Calculated properties

Formula & Symmetry & Functional & Remark & Result \\
\hline
AlB2-type MgB$_2$ & P6/mmm, #191 & TM & - & cell volume 28.04 Å³; number of formula units Z 1 \\
Ta3Ir4Al & P4/mmm & r2SCAN & - & cell volume 122.9 Å³; number of atoms in the cell 8 \\
Na$_2$SnS$_3$ & Cmc2$_1$, #36 & r²SCAN+rVV10 & - & cell volume (Z = 4) 636.7 Å³ \\
Ba$_4$Cu$_2$O$_3$Se$_3$ & Cm, #8 & MACE-MPA-0 (machine-learned potential) & doubtful: it relaxed to a cell whose proportions differ from the given one's by over 8% & cell volume 627.5 Å³; number of formula units Z 2; volume per atom 26.15 Å³ \\
Ga$_5$BAs$_6$ & Cm, #8 & PBE & - & cell volume 528.5 Å³; number of atoms in the cell 24 \\
CsCl-type LiPd & Pm-3m & SevenNet-l3i5 (machine-learned potential) & - & cell volume (2 atoms) 27.06 Å³ \\
Li$_2$InBS$_4$ & I-4, #82 & optPBE-vdW & - & cell volume 306.5 Å³; number of atoms in the cell 16; volume per atom 19.15 Å³ \\
TaW2MoSe8 & Pmm2 & GFN1-xTB (tight binding) & - & cell volume 225.1 Å³; number of formula units Z 1 \\
Cs$_3$AuGe$_4$ & Pmmn, #59 & PBEsol & - & cell volume (16 atoms) 562.2 Å³ \\
Ti$_2$SiSn & I-4m2, #119 & optPBE-vdW & - & cell volume 138.5 Å³; number of formula units Z 2 \\
Cu3VO4 & I-42m & r2SCAN & - & cell volume 183.5 Å³; number of atoms in the cell 16; volume per atom 11.47 Å³ \\
Y$_2$Ag$_3$CrF$_{12}$ & P3, #143 & PBE+U & - & cell volume 233.5 Å³; number of atoms in the cell 18; volume per atom 12.97 Å³ \\
LiTbW$_2$O$_8$ & P1, #1 & r2SCAN & - & cell volume 145.9 Å³; number of atoms in the cell 12 \\
CaMnGe & P4/nmm, #129 & r2SCAN & - & cell volume (Z = 2) 128.2 Å³; volume per atom 21.36 Å³ \\
BaSrZnCd$_3$Al$_2$Si$_2$ & P1, #1 & HSE06 & - & cell volume 232.6 Å³; number of formula units Z 1; volume per atom 23.26 Å³ \\
PtPdF8 & C2 & PBE & - & cell volume (20 atoms) 274.9 Å³; volume per atom 13.74 Å³ \\
stannite-type Cu$_2$MnSnSe$_4$ & - & PBE & - & cell volume 387.9 Å³; number of formula units Z 2 \\
Cd$_6$S$_3$SeTe$_2$ & P3m1, #156 & PET-OMat-S (machine-learned potential) & - & cell volume 359.4 Å³; number of formula units Z 1 \\
Na$_2$MgC$_2$O$_6$ & R-3m, #166 & PBEsol0 & - & cell volume (hexagonal axes, Z = 3) 343.2 Å³ \\
V$_5$Al$_2$C$_3$ & R-3m, #166 & SevenNet-l3i5 (machine-learned potential) & - & cell volume (hexagonal axes, Z = 3) 344.8 Å³; volume per atom 11.49 Å³ \\
NiFeCrSnO$_6$ & R3, #146 & r²SCANh & - & cell volume (hexagonal axes, Z = 3) 311.1 Å³; volume per atom 10.37 Å³ \\
H$_2$AlBr$_5$ & P1, #1 & PET-OMat-S+D3(BJ) (machine-learned potential) & - & cell volume (Z = 1) 219.3 Å³ \\
Sr$_3$OSe$_2$ & P-3m1, #164 & PBEsol & - & cell volume 148.8 Å³; number of atoms in the cell 6; volume per atom 24.80 Å³ \\
Al7N3Sb4 & R3 & PBEsol & - & cell volume (hexagonal axes, 42 atoms) 774.2 Å³ \\
Zr$_3$P$_4$ & I-43d, #220 & r2SCAN & - & cell volume (28 atoms) 491.4 Å³; volume per atom 17.55 Å³ \\
TlScS$_2$ & P6$_3$/mmc, #194 & SevenNet-0 (machine-learned potential) & - & cell volume (Z = 2) 187.6 Å³ \\
Fe$_2$TiO$_5$ & Cmc2$_1$, #36 & r2SCAN & - & cell volume (Z = 4) 361.9 Å³ \\
PbSiN$_2$ & I-42d, #122 & LAK & - & cell volume 222.8 Å³; number of formula units Z 4 \\
HgCd5S3Se3 & P3m1 & HSE06 & - & cell volume (Z = 1) 327.3 Å³; volume per atom 27.28 Å³ \\
Tl$_2$SiXeF$_6$ & I4/mmm, #139 & r2SCAN & - & cell volume 387.4 Å³; number of formula units Z 2; volume per atom 19.37 Å³ \\
CrRh$_4$RuAl$_2$ & P4/mmm, #123 & SevenNet-l3i5 (machine-learned potential) & - & cell volume 111.1 Å³; number of atoms in the cell 8; volume per atom 13.89 Å³ \\
HfZrNi$_2$P$_2$ & P-3m1, #164 & r2SCAN & - & cell volume 87.18 Å³; number of formula units Z 1 \\